Computed values

Task: estimate the r2SCAN+rVV10 result for Sr$_{10}$Bi$_{3}$Sb$_{3}$ in P$\bar{6}$2m.
Answer: strontium 4d density of states at the Fermi energy per eV per strontium atom 0.054, bismuth 6s density of states at the Fermi energy per eV per bismuth atom 0.002, bismuth 6p density of states at the Fermi energy per eV per bismuth atom 0.012, antimony 5s density of states at the Fermi energy per eV per antimony atom 0.002 and antimony 5p density of states at the Fermi energy per eV per antimony atom 0.011

Q: What does r2SCAN give for Li2HfPt2Au in P4/mmm?
A: The net magnetization is 0.00 Bohr magnetons per atom.